Simulation summary

formula, symmetry, method, net magnetic moment [μB per formula unit]
Sc4GeSe3, #12, r²SCAN, 0.00